DFT results

Crystal, Symmetry, Theory, Result
Cs₃TiF₆, No. 71, hybrid DFT (HSE06), calculated min. direct gap 3.19 eV
Ta₆MoCr, No. 139, DFT (r2SCAN), net spin moment 0.15 Bohr magnetons per atom